Calculated properties

[HSE] ZnSiP1.5As0.5 [I-42d], configurationally random alloy: calculated fundamental gap including spin–orbit effects = 1.84 eV, calculated E_g bowing factor = 0.36 eV
[HSE] K3NaTh2O6 [C2/c], N on O's site, site 8f at 0.15 0.27 0.65: (+1/0) donor level above the valence band = 1.18 eV, (+1/0) donor level below the conduction band = 4.08 eV, (0/-1) acceptor level above the valence band = 2.53 eV, (0/-1) acceptor level below the conduction band = 2.73 eV
[r2SCAN+rVV10] Ba2CrS3 [Pnma], 300 K: heat-carrier mean free path (median) = 24 nm, median heat-carrier speed = 2.0 km s⁻¹, thermal-conductivity-weighted median phonon lifetime = 11 ps
[r²SCAN] ZrTa2Al [P4mm]: magnitude of C_Q(Al) = 3.32 MHz, position of the highest-frequency peak in the aluminum NQR spectrum = 0.995 MHz
[r²SCAN] La2ZnTi2O8 [P-4m2], at 300 K: median v_g (heat carriers, highest-κ direction) = 2.5 km s⁻¹, κ-weighted median phonon lifetime for transport along the most conductive direction = 7.4 ps
[HSE] Sc2MnS4 [Fd-3m], neutral Li_i, 28-atom host supercell (remark: not the ground state; doubtful: the moment doesn't fit the electron count, so bands are partly filled on this k-mesh): calculated largest spacing between adjacent energy levels near the Fermi level = 1.893 eV, calculated electronic gap between occupied and empty levels = 0.000 eV, total magnetization of the cell = 19.75 μ_B, highest spin moment of any atom = 4.469 μ_B
[r²SCAN] KBaRhH6 [F-43m]: energy separation ΔE to the next valence band = 0.00 eV
[r2SCAN+U] SrFe2IrO6(O2) [P-1]: plasma energy = 0.55 eV, rms electron group velocity at E_F = 1.42 ×10⁵ m/s, resistivity–mean free path product (ρλ) = 257 ×10⁻¹⁶ Ω m², minimum plasma frequency = 0.04 eV, largest principal value of ω_p = 0.68 eV, electrical resistivity times electron mean free path (ρ·λ) for transport along the best axis = 168 ×10⁻¹⁶ Ω m²
[r2SCAN+rVV10] LaTe2S [Cmcm]: real part ε_1 of the complex permittivity for 633 nm light = -4.4, dielectric loss factor ε″ at 633 nm wavelength = 4.1
[PBEsol + SOC] Y3IrPt2Sn3 [P-62m]: intraband plasma frequency Ω_p = 3.3 eV, Fermi velocity v_F (rms) = 0.43 ×10⁶ m/s, logarithmic average phonon frequency ω_log = 12 meV, λ-weighted rms phonon frequency √⟨ω²⟩ = 15 meV, Eliashberg function moment 2∫ω α²F(ω) dω = 59 meV², phonon energy at which the cumulative electron-phonon coupling λ(ω) reaches half its total = 14 meV
[r²SCAN] La2Pd3Ga4Si [P-4m2]: calculated electronic band gap = 0.00 eV
[r²SCAN] Zr5O3 [I4/mmm]: magnetic moment per atom = 0.00 μB/atom